With TM, we obtain for chlorine substituting for selenium (next to 3 Pd) in Pd2 Pt1 Se2 Te4 (Cm) (1 in 6) (remark: doubtful: it includes the strain energy of another functional's geometry) an energy of substitution of -0.32 eV.